monoclinic ordered ZrIrAl1.5Ga0.5 (Cm), biaxially strained by +1% in the (010) plane by r2SCAN → longest distance from Ga to its first shell of neighbours 3.191 Å, strain normal to the (010) plane -0.965 %
Al2Ga3N3As2 (C2), +1.5% biaxial strain in the (001) plane by HSE06 → longest distance from Ga to its first shell of neighbours 2.026 Å, strain normal to the (001) plane -1.178 %